Simulation summary

## Hg3In6P5S4 (I-4m2)
Meep, on r2SCAN+rVV10 results
dense-line contrast of the mask: 93.9 %
mask-induced best-focus difference between two pitches: 7.5 nm